Simulation summary

1. As2 Cu3 I2 Ta1 (space group Cmm2): PBE cell volume V 420.3 Å³, number of atoms in the cell 16
2. LiYPtSn (space group F-43m): PBEsol cell volume (16 atoms) 294.0 Å³, volume per atom 18.37 Å³
3. Al35 As18 P18 Ti1 (space group Pm): r²SCANh conventional cell volume (72 atoms) 1560 Å³
4. Cr5 W3 (space group P4/mmm): MACE-MPA-0 (machine-learned potential) volume of the conventional unit cell (Z = 1) 107.9 Å³
5. Au1 Zn1 Zr1 (space group P-62m): r2SCAN unit cell volume 163.5 Å³, number of atoms in the cell 9
6. Al3 As3 Ga4 Sb4 (space group R3m): r2SCAN cell volume V (hexagonal axes) 1105 Å³, number of formula units Z 3
7. PuO3 (plutonium trioxide) (space group C2/c): r2SCAN unit cell volume 268.0 Å³, number of atoms in the cell 16
8. Ir1 La4 Ni3 (space group Pmm2): r2SCAN unit cell volume (Z = 1) 184.7 Å³
9. La1 Li1 O4 V1 (space group P4/nmm): r²SCAN+U cell volume V 163.2 Å³, number of atoms in the cell 14
10. Sc3SnS2 (space group C2/m): PBEsol unit-cell volume 229.6 Å³, number of formula units Z 2
11. Pt1 Se6 Ta2 (space group C2/m): r²SCAN+rVV10 unit-cell volume (18 atoms) 400.9 Å³, volume per atom 22.27 Å³
12. Al8 Fe4 Ni1 (space group I4mm): r2SCAN volume of the unit cell (Z = 2) 322.4 Å³
13. ordered Al0.5In0.25Ga0.25Te0.5Se0.25S0.25 (space group Cm): HSE06+D3(BJ) cell volume V 436.5 Å³, number of atoms in the cell 16, volume per atom 27.28 Å³
14. Al1 Au1 Ga2 La1 (space group Imm2): HISS volume of the conventional unit cell 204.2 Å³, number of atoms in the cell 10, volume per atom 20.42 Å³
15. I3 P1 Zn3 (space group C222_1): PBE unit-cell volume 873.9 Å³, number of atoms in the cell 28, volume per atom 31.21 Å³
16. ordered Ga0.6Al0.4Sb0.4As0.6 (space group Imm2): PBE cell volume (20 atoms) 521.6 Å³